When InNbS2 (indium niobium sulfide) (P-6m2) is calculated with r²SCAN, the density is 5.60 g/cm³, the energy above competing phases is 38 meV/atom, the cohesive energy is 4.68 eV/atom and the states at Fermi level is 0.40 per eV per atom.
When Mg2Sb2O7 (C2/m) is calculated with r²SCAN, the density is 4.476 g/cm³, the mean distance to the nearest neighbour is 1.911 Å, the lattice constant a is 6.418 Å, the lattice constant b is 9.122 Å, the lattice constant c is 5.201 Å and the β of the conventional cell is 100.0 °.
When glassy Al<sub>2</sub>O<sub>3</sub>-Sc<sub>2</sub>O<sub>3</sub>-SiO<sub>2</sub> (molar ratio 38.2:24.4:37.4) is calculated with a learned potential, the density is 3.014 g/cm³, the number density is 81.175 atoms/nm³ and the mean coordination of the cations is 4.745.
We ran r²SCAN on Sc4FeCo3 intermetallic (I4/mmm) and found that its density is 5.43 g/cm³.
When Fe24AsSe3S20 (Cmm2) is calculated with r²SCAN, the density is 3.99 g/cm³, the energy above competing phases is 13 meV/atom, the cohesive energy is 4.28 eV/atom and the states at Fermi level is 0.20 per eV per atom.
We ran r²SCAN+U on BiGaO3 (bismuth gallium oxide) (Pnma) (NM calculation) and found that its density is 9.30 g/cm³.
We ran r²SCAN on Al3O5 (aluminum oxide) (C2/m) and found that its density is 3.23 g/cm³, its energy above competing phases is 102 meV/atom and its cohesive energy is 6.12 eV/atom.
We ran r²SCAN on Cs2PdC2 (cesium palladium carbide) (P-3m1) and found that its density is 4.46 g/cm³, its energy above competing phases is 1 meV/atom and its cohesive energy is 4.19 eV/atom.
When amorphous Ta58Pb31Ge11 oxide is calculated with r²SCAN+rVV10 (remark: a learned potential made the glass), the density is 7.424 g/cm³, the Young's modulus is 57.394 GPa, the mean coordination of the cations is 5.478, the mean bond length is 2.119 Å and the formation energy is -2.552 eV/atom.
When Ag16Cd7MoSi8O32 (P1) is calculated with r²SCAN, the density is 6.45 g/cm³, the energy above competing phases is 147 meV/atom and the cohesive energy is 4.40 eV/atom.
When W3NbC2Si2 (P3m1) is calculated with GGA-PBEsol, the density is 11.64 g/cm³, the mean distance to the nearest neighbour is 2.253 Å, the lattice constant a is 3.142 Å, the lattice constant c is 12.09 Å and the mean distance from the Nb site to its 3 nearest neighbours is 2.183 Å.
When Co6AlGe (cobalt aluminum germanide) (P4/mmm) is calculated with r²SCAN, the density is 8.34 g/cm³, the cohesive energy is 4.59 eV/atom and the states at Fermi level is 0.38 per eV per atom.